crystal, symmetry, functional, stiffness matrix element C44 [GPa], isotropic Poisson ratio (VRH), polycrystalline longitudinal elastic wave velocity v_l [km/s], S-wave velocity of the polycrystalline material [km/s], elastic-constant Debye temperature T_D [K]
NiCuAl, P3m1, MACE-MPA-0 (machine-learned potential), 50.80, 0.335, 5.424, 2.699, 389.2